Calculated properties

- Cs<sub>2</sub>HgBr<sub>4</sub> in Pnma, orthorhombic: r2SCAN+rVV10 electron effective mass along [010] 0.43 mₑ, a-axis electron effective mass 0.64 mₑ, c-axis electron effective mass 0.76 mₑ
- Ba<sub>2</sub>Al<sub>6</sub>O<sub>11</sub> in Pnnm, orthorhombic: DFT (r2SCAN) c-axis electron effective mass 0.41 mₑ, a-axis electron effective mass 0.42 mₑ, electron effective mass along [010] 0.47 mₑ
- C<sub>14</sub>H<sub>10</sub>CdN<sub>12</sub>S<sub>2</sub> in C2/c, monoclinic: r2SCAN+rVV10 electron effective mass along [010] 3.2 mₑ, c-axis electron effective mass 9.0 mₑ
- Ag<sub>7</sub>VF<sub>12</sub> in R-3, rhombohedral: DFT (r2SCAN) effective mass of electrons in the (001) plane 11 mₑ, c-axis electron effective mass 32 mₑ